DFT results

Calculations on PtNiSi2 [Pm] with r2SCAN yield a unit cell volume (16 atoms) of 216.6 Å³. Calculations on NaSi2 [P4132] with r2SCAN yield a unit cell volume (12 atoms) of 258.7 Å³ and a volume per atom of 21.56 Å³.